First-principles data

2H-tantalum disulfide
functional: PBE+D3(BJ)
unit cell volume (6 atoms): 113.6 Å³
volume per atom: 18.93 Å³

MoTi4 in I4/m
functional: r²SCAN
volume of the conventional unit cell: 168.2 Å³
number of formula units Z: 2

NiPtMo2 in Cmmm
functional: MACE-MPA-0 (machine-learned potential)
cell volume V (Z = 2): 115.6 Å³

GaNbO4 (gallium niobate) in I-4
functional: BLYP
conventional cell volume (12 atoms): 301.8 Å³
volume per atom: 25.15 Å³

WCuBa2O6 in I4/mmm
functional: PBEsol
cell volume V (20 atoms): 266.6 Å³

CdMgTi4 in Cmmm
functional: HSE06
unit-cell volume: 220.2 Å³
number of formula units Z: 2

W3ReS7Te in P3m1
functional: r²SCAN+D3(BJ)
unit cell volume: 225.9 Å³
number of atoms in the cell: 12

Al4AsP3 in P-43m
functional: PET-MAD-S 1.6 (machine-learned potential)
volume of the conventional unit cell (8 atoms): 168.7 Å³
volume per atom: 21.09 Å³